formula	space group	system	theory	remark	resistivity times mean free path, ρλ (along c) [10⁻¹⁶ Ω m²]
tetragonal LaNi$_2$P$_2$	I4/mmm	at 5 GPa	DFT (r2SCAN)	-	12.51
tetragonal Zn$_2$LaSi$_2$	P4/mmm	-	DFT (PBEsol)	doubtful	15.33
trigonal NiCo$_2$Ge$_2$	P3m1	-	DFT (r2SCAN)	-	18.69